Calculated properties

## Tl$_{2}$UPuO$_{6}$ in Fm$\bar{3}$m, #225
DFT (r2SCAN) results
U atomic magnetic moment μ(U): 0.05 μB
Pu atomic magnetic moment μ(Pu): 3.55 μB

## C$_{12}$H$_{10}$Cl$_{2}$HgN$_{2}$O$_{4}$ in P$\bar{1}$, #2
r2SCAN+rVV10 results
a-axis hole effective mass: 0.72 m_0

## Sc$_{4}$SiS$_{2}$ in Cmcm, #63
DFT (r2SCAN) results
interband contribution to ε$_{2}$ at 3 eV: 9.6
interband contribution to ε$_{2}$ at 5 eV: 7.0

## LuAM in P2$_{1}$/c, #14
DFT (r2SCAN) results
electron effective mass m*: 0.43 m_0

## La$_{5}$Ru$_{2}$ in C2/c, #15
DFT (r2SCAN) results
electron-phonon interaction constant λ$_{el}$-ph: 0.87
partial λ of the lowest three phonon branches relative to λ$_{tot}$: 14 %
critical temperature for superconductivity: 3.8 K
superconducting Tc from anisotropic theory: 3.7 K
Tc (McMillan): 3.9 K
Allen–Dynes T$_{c}$: 4.1 K

## C13H20BNO2 in P-1
r2SCAN+rVV10 results
hole effective mass at 20° from [1$\bar{1}$1]: 9.0 m_0
hole effective mass at 22° from [10$\bar{1}$]: 12 m_0
hole effective mass at 2° from [110]: 29 m_0

## amorphous Si70Al30 oxide
DFT (r2SCAN) results
remark: a learned potential made the glass
formation energy E$_{f}$: -2.941 eV per atom

## HgNpSnBr6 in P312
r2SCAN+rVV10 results
spin splitting between the valence band edges: 0.21 eV
CBM offset between the two spin channels: 0.68 eV

## Mo$_{2}$AuC in R$\bar{3}$m, #166
DFT (PBEsol) results
remark: without LO-TO splitting
highest-frequency Γ mode without LO–TO splitting: 663 1/cm

## KAuS$_{5}$ in Ibam, #72, arsenic-on-sulfur substitution (AsS), site 16k at 0.21 0.18 0.11, in the growth that favours it most
r2SCAN with HSE06 band edges results
formation energy at the VBM for charge state +1: 0.39 eV
formation energy at the VBM for charge state 0: 1.17 eV
formation energy at the VBM for charge state -1: 2.81 eV

## Rb3PtH5 in P4/mbm, electrons
HSE06 with spin–orbit coupling results
Seebeck coefficient at 900 K and a carrier concentration of 1e+18 cm⁻³: -734 μV K⁻¹
Seebeck coefficient at 900 K and a carrier concentration of 1e+19 cm⁻³: -536 μV K⁻¹
Seebeck coefficient at 900 K and a carrier concentration of 1e+20 cm⁻³: -338 μV K⁻¹
Seebeck coefficient at 900 K and a carrier concentration of 1e+21 cm⁻³: -141 μV K⁻¹

## CuU$_{3}$O$_{10}$ in P$\bar{1}$, #2
r2SCAN+U results
energy above hull (E$_{hull}$): 0.0 meV atom⁻¹
ρ$_{calc}$: 7.55 g cm⁻³
formation energy E$_{f}$ calculated with spin–orbit coupling (SOC): -3.030 eV per atom

## RbMgAsI$_{6}$ in P312, #149, iodine self-interstitial (I$_{i}$), in equilibrium with the phases into which the crystal would decompose
r2SCAN+rVV10 with HSE06 band edges results
formation energy at the VBM for charge state +1: -0.73 eV
formation energy at the VBM for charge state 0: 0.92 eV
formation energy at the VBM for charge state -1: 2.59 eV

## Ce$_{2}$MgCu$_{2}$ in P4/mbm, #127
DFT (r2SCAN) results
ρ$_{calc}$: 6.13 g cm⁻³

## Al2CS in I-42d
a thermal average over PBEsol's bands (fitted to HSE06's, with spin-orbit coupling) results
hole conductivity effective mass (HSE06 bands): 0.837 m_0

## KCrP$_{2}$O$_{5}$S$_{2}$ in C2, #5
DFT (r2SCAN) results
μ_0M_s: 0.17 T